Computed values

Crystal  Symmetry  Theory  Result
CoMoSe₄  #13  DFT-HSE06  unit cell volume 218.2 Å³; number of atoms in the cell 12; volume per atom 18.18 Å³
Lu₂O₅V  #12  r2SCAN+U  unit cell volume 390.1 Å³; number of formula units Z 4
Fe₂O₆Y  #162  DFT-r2SCAN  unit cell volume 99.20 Å³; number of formula units Z 1; volume per atom 11.02 Å³
O₅SnW  #8  DFT-PBEsol  unit cell volume (42 atoms) 535.2 Å³
AlAu₅  #189  MACE-MPA-0 (machine-learned potential)  unit cell volume 105.6 Å³; number of formula units Z 1
GaInO₁₄Sc₂Si₄  #5  DFT-PBEsol  unit cell volume 499.4 Å³; number of formula units Z 2
Na3Sc3Ga2N6  P-6  DFT-PBEsol  unit cell volume (Z = 1) 184.2 Å³
Be₈Ni₉Tm₂  #166  DFT-PBE  unit cell volume (hexagonal axes) 639.0 Å³; number of atoms in the cell 57